GFN1-xTB (tight binding) gives InGaAlBP$_{4}$ (space group Cm) a cell volume V (16 atoms) of 324.4 Å³ and a volume per atom of 20.27 Å³. r2SCAN+U gives LiScMo$_{3}$O$_{8}$ (space group P3m1) a cell volume V (Z = 1) of 140.8 Å³ and a volume per atom of 10.83 Å³. r2SCAN predicts that La4Ru2Rh (space group Fdd2) has a cell volume V (Z = 8) of 1444 Å³. r2SCAN gives ordered Ti$_{2}$BiSb$_{2.5}$As$_{0.5}$ (space group Amm2) a cell volume V (24 atoms) of 521.8 Å³ and a volume per atom of 21.74 Å³. r2SCAN gives Cu$_{7}$Sb (space group I4/mmm) a cell volume V (16 atoms) of 206.2 Å³. r2SCAN predicts that Li2SiSe3 (space group Cc) has a cell volume V of 548.1 Å³ and a number of atoms in the cell of 24. MACE-MPA-0 (machine-learned potential) gives TiO$_{2}$ (space group P3$_{2}$21) a cell volume V (9 atoms) of 177.5 Å³. PET-OMAD-S (machine-learned potential) predicts that WTi$_{3}$Si$_{4}$ (space group Pmm2) has a cell volume V (Z = 1) of 115.7 Å³. r2SCAN-L predicts that Ag$_{5}$In (space group R32) has a cell volume V (hexagonal axes) of 331.3 Å³ and a number of atoms in the cell of 18. PBEsol predicts that Fe$_{3}$NiP$_{4}$ (space group Pm) has a cell volume V (Z = 1) of 90.12 Å³. r2SCAN+U gives Ba2SmMoO6 (space group C2/m) a cell volume V (20 atoms) of 307.6 Å³. PBEsol gives RbScI$_{4}$O$_{12}$ (space group C2) a cell volume V (Z = 2) of 598.4 Å³. MACE-MPA-0 (machine-learned potential) predicts that Li2MnF6 (space group P-31c) has a cell volume V of 199.5 Å³ and a number of formula units Z of 2. LAK gives Sc$_{2}$Co (space group I4/mcm) a cell volume V of 241.2 Å³ and a number of formula units Z of 4. MACE-MPA-0 (machine-learned potential) predicts that Pb$_{4}$CdSnTe$_{6}$ (space group P$\bar{3}$m1) has a cell volume V of 405.3 Å³ and a number of formula units Z of 1. r2SCAN+rVV10 gives Cs$_{3}$KMg$_{2}$I$_{8}$ (space group P$\bar{3}$m1) a cell volume V of 677.7 Å³ and a number of formula units Z of 1. PET-OMat-S (machine-learned potential) predicts that Ti4ZrN5 (space group R-3m) has a cell volume V (hexagonal axes) of 303.6 Å³ and a number of formula units Z of 3. r2SCAN+D3(BJ) predicts that C15H10Te2 (space group P-1) has a cell volume V (Z = 2) of 631.8 Å³ and a volume per atom of 11.70 Å³. r2SCAN gives Sr2RhCu3Sn4 (space group P-4m2) a cell volume V (10 atoms) of 222.1 Å³. r2SCAN+U gives Sr$_{4}$MnO$_{5}$ (space group P3m1) a cell volume V (20 atoms) of 331.8 Å³ and a volume per atom of 16.59 Å³. r2SCAN predicts that In2AlSb3 (space group P3m1) has a cell volume V (Z = 1) of 199.5 Å³. r2SCAN gives Sr6Ga7O16 (space group I-43d) a cell volume V of 2027 Å³ and a number of formula units Z of 4. PBEsol predicts that CaLa$_{2}$Zn (space group P4mm) has a cell volume V (4 atoms) of 120.0 Å³. MEAM (force field) predicts that CrFe2 (space group Fmmm) (remark: not the ground state) has a cell volume V (Z = 4) of 141.6 Å³.